According to r2SCAN with HSE06 band edges, Ag3Sn2Ge3P6 (space group I-43m) has a p-type doping limit above the VBM of -0.62 eV and an EC − EF at the n-type dopability limit of 0.17 eV.
According to r2SCAN+rVV10 with HSE06 band edges, Cu2CdSnTe2S2 (space group Fmm2) has a p-type doping limit above the VBM of -0.10 eV and an EC − EF at the n-type dopability limit of 0.15 eV.
According to r2SCAN+rVV10 with HSE06 band edges, BaCaMgSbP (space group Cmc21) has a p-type doping limit above the VBM of -0.02 eV and an EC − EF at the n-type dopability limit of -0.55 eV.
At the r2SCAN+rVV10 with HSE06 band edges level, Cd₂HgSeS₂ (space group Cmc2₁) shows a p-type doping limit above the VBM of 0.08 eV and an EC − EF at the n-type dopability limit of -0.51 eV.
According to r2SCAN with HSE06 band edges, ordered Sc₀.₂₅Ga₀.₇₅N (space group Cm) has a p-type doping limit above the VBM of 0.87 eV and an EC − EF at the n-type dopability limit of -0.89 eV.
According to r2SCAN with HSE06 band edges, ordered CaSe₀.₂S₀.₈ (space group C2/m) has a p-type doping limit above the VBM of -0.33 eV and an EC − EF at the n-type dopability limit of -1.25 eV.
According to r2SCAN with HSE06 band edges, orthorhombic praseodymium borate (remark: only lower bounds) has a p-type doping limit above the VBM of 0.81 eV.
According to r2SCAN with HSE06 band edges, Zn₂Te₃O₈ (space group C2/c) has a p-type doping limit above the VBM of 1.26 eV and an EC − EF at the n-type dopability limit of 1.35 eV.